Simulation summary

Compound, Symmetry, Case, Functional, Remark, Result
La6CoRu2Au, R3, -, r2SCAN, -, small-sphere absorption in water over the 400–700 nm range 14 μm²/μm³; small-sphere absorption in water over the 700–1350 nm range 4.5 μm²/μm³
Br₅ClTl₂V, "I4mm, no. 107", -, r²SCAN+U+rVV10, -, NN V–Cl separation 2.24 Å; NN V–Br separation 2.41 Å; NN Tl–Br separation 3.51 Å
N₇P₃Sc₂, "P4̄2₁m, no. 113", T = 300 K, r2SCAN, -, κL 8.7 W m⁻¹ K⁻¹; phonon thermal conductivity of the isotopically pure crystal 8.8 W m⁻¹ K⁻¹; lattice thermal conductivity at a grain size of 100 nm 5.4 W m⁻¹ K⁻¹; thermal diffusivity of the lattice 3.7 mm²/s; CV/V 2.35 MJ/(m³ K); heat-capacity-weighted mean anharmonic linewidth relative to frequency (%) 1.4
Ti5MoBi2, I4/mmm, -, r2SCAN, -, 450 nm reflectance 53 %; 550 nm reflectance 55 %; 633 nm reflectance 54 %; 650 nm reflectance 54 %
InGa2Al2Sb5, I-4m2, -, r2SCAN, -, transverse sound velocity vt of the polycrystalline aggregate 2.466 km/s; θD from the mean sound velocity 261.6 K
Ag₂BaGeSTe₃, "P1, no. 1", -, r²SCAN+rVV10, -, elastic stiffness constant C45 2.6 GPa; elastic stiffness constant C46 -0.7 GPa; elastic stiffness constant C56 -2.9 GPa
AmBa₂CdO₆, "Fm3̄m, no. 225", -, r2SCAN, -, energy above the hull (EAH) 0.0 meV/atom; cohesive energy 4.90 eV atom⁻¹; volumetric mass density 7.64 g/cm^3; ΔHf (incl. SOC) -2.536 eV atom⁻¹
In₅PrRh, "P4/mmm, no. 123", -, r2SCAN, "metallic, and in good metals electrons carry most of the heat", bulk-to-shear modulus ratio 1.77; longitudinal elastic wave velocity (vl) 4.02 km/s; S-wave velocity VS 2.28 km/s; Debye-averaged speed of sound 2.54 km/s; Debye temperature 263 K; minimum lattice thermal conductivity 0.58 W m⁻¹ K⁻¹
Ca₂RuSi₂, "C2/m, no. 12", -, r2SCAN, -, mean atoms-in-molecules (AIM) charge on Ca 1.34 e; mean atoms-in-molecules (AIM) charge on Ru -1.24 e; mean atoms-in-molecules (AIM) charge on Si -0.72 e
Au₃Cs₃P₂, "R3̄m, no. 166", "under uniaxial strain of +2.25% in the [112̄0] direction, other dimensions fixed", r2SCAN, -, lowest Γ-point phonon frequency excluding acoustic modes (imaginary reported as negative) 30.01 cm-1
Al₂GaN₄Y, "Pmm2, no. 25", -, r2SCAN, -, lowest Γ-point phonon frequency excluding acoustic modes (imaginary reported as negative) 131.2 cm-1
GaNbRhRu, "F4̄3m, no. 216", -, HSE06, without LO-TO splitting, maximum zone-center phonon frequency (no LO-TO splitting) 193 cm-1
InS₈Ti₅, "C2/m, no. 12", -, r2SCAN, -, shear modulus 39.2 GPa; modulus of elasticity 97.6 GPa; Poisson ratio (ν) 0.24; volumetric mass density 3.85 g/cm^3; inverse volume compressibility 62.9 GPa; universal elastic anisotropy (AU) 0.36
C₂InSnTi₄, "P6̄m2, no. 187", -, LDA, doubtful: it includes the strain energy of another functional's geometry, ΔHf -0.82 eV atom⁻¹
lonsdaleite Ge, -, small hole polaron, r2SCAN, no self-trapped carrier was found, trapping energy E_trap 0.00 eV
BLaNRh, "P4/nmm, no. 129", -, r2SCAN, -, plasma frequency along the a axis 4.0 eV; c-axis plasma frequency 3.7 eV
BaBi₂O₆, "Fddd, no. 70", -, r²SCAN + SOC, -, electrical conductivity per relaxation time σ/τ of the undoped material at 900 K 0.00037 ×10¹⁸ per Ω m s
CrP₂S₆, "R3, no. 146", -, r²SCAN+rVV10, -, volume magnetization μ0M 0.12 T; spin polarisation P(EF) 100 %
Pt₄Si₂Sr₃, "C2/m, no. 12", -, r2SCAN, -, mean Sr Bader volume 18.9 Å3; mean Pt Bader volume 29.7 Å3; mean Si Bader volume 14.2 Å3
O₈P₂W, "C2/m, no. 12", hole transport, HSE06 + SOC, "The holes are so heavy that they may hop rather than move in bands, which the calculation assumes", Seebeck coefficient at 600 K and a carrier concentration of 1e+18 cm⁻³ 764 μV K⁻¹; Seebeck coefficient at 600 K and a carrier concentration of 1e+19 cm⁻³ 566 μV K⁻¹; Seebeck coefficient at 600 K and a carrier concentration of 1e+20 cm⁻³ 366 μV K⁻¹; Seebeck coefficient at 600 K and a carrier concentration of 1e+21 cm⁻³ 160 μV K⁻¹
BaCa₂RhSr, "P4/mmm, no. 123", -, r2SCAN, -, unscreened plasma frequency 2.69 eV; root-mean-square Fermi velocity 4.04 ×10⁵ m/s; interconnect figure of merit ρλ 30.2 ×10⁻¹⁶ Ω m²; spin polarization P of the electric current -8 %
Ag2CuTaTe4, P-42m, "(100) surface, ending in half a plane of Ag over 2 Te", r²SCAN+rVV10, -, isotropic surface stress f (tensile positive) 0.1 N/m
Ag₅Eu, "P6/mmm, no. 191", -, r2SCAN, "metallic, and in good metals electrons carry most of the heat", "κe at room temperature (Wiedemann–Franz, PBEsol) 75 W m⁻¹ K⁻¹; bulk-to-shear modulus ratio 2.92; longitudinal elastic wave velocity (vl) 3.45 km/s; S-wave velocity VS 1.67 km/s; Debye-averaged speed of sound 1.88 km/s; Debye temperature 202 K; minimum lattice thermal conductivity 0.49 W m⁻¹ K⁻¹"
BaCdLa₂, "P4mm, no. 99", -, HSE06, -, ΔHf -0.12 eV atom⁻¹
K2Ni(CO3)2·4H2O, P21/c, -, r²SCAN+U+rVV10, -, Nv at room temperature 9.3e+20 per cm³; energy offset ΔE to the next same-spin valence band 0.00 eV; energy distance to the opposite-spin VBM 0.41 eV
AlZr, "Pbcm, no. 57", -, r2SCAN, -, 450 nm reflectance 49 %; 550 nm reflectance 53 %; 633 nm reflectance 54 %; 650 nm reflectance 54 %
Fe₅Rh₃, "Cmmm, no. 65", -, r2SCAN, -, imaginary dielectric function ε2 (interband only) at 3 eV 21; imaginary dielectric function ε2 (interband only) at 5 eV 6.9
Rh₂YZr, "P4/mmm, no. 123", -, r2SCAN, -, principal component of the electric field gradient at the yttrium site 4.78 ×10²¹ V/m²; (Vxx − Vyy)/Vzz at the Y site 0.00; principal component of the electric field gradient at the zirconium site -1.10 ×10²¹ V/m²; (Vxx − Vyy)/Vzz at the Zr site 0.00; magnitude of the Zr quadrupole coupling constant 4.69 MHz; highest-frequency Zr NQR line 1.41 MHz
Cmcm NbB(010) on P-4m2 InGaAs2(112) [zincblende (110)], -, -, r²SCAN+rVV10, this method failed a lab check: work of separation, work of separation 2.93 J/m^2
O₄ScW, "Cmmm, no. 65", -, r²SCAN+U, -, "RMS atomic displacement (Sc, a axis, 298 K) 0.074 Å; Sc rms displacement from equilibrium along b, ⟨u_b²⟩^(1/2), at 298 K 0.064 Å; square root of the c-axis mean-square displacement (MSD) of Sc at 298 K 0.061 Å; RMS atomic displacement (W, a axis, 298 K) 0.053 Å; W rms displacement from equilibrium along b, ⟨u_b²⟩^(1/2), at 298 K 0.058 Å; square root of the c-axis mean-square displacement (MSD) of W at 298 K 0.054 Å"
Ca₂MgNSb, "P4/mmm, no. 123", free carriers (electrons), HSE06 + SOC, -, peak relaxation-time-normalized power factor at 600 K with S at least 100 μV K⁻¹ in absolute value 4.6 ×10¹⁰ W/(m K² s); peak relaxation-time-normalized power factor at 900 K with S at least 100 μV K⁻¹ in absolute value 7.1 ×10¹⁰ W/(m K² s)
Cu2CoCrO4, P-3m1, -, r²SCAN+U, -, bulk modulus 183 GPa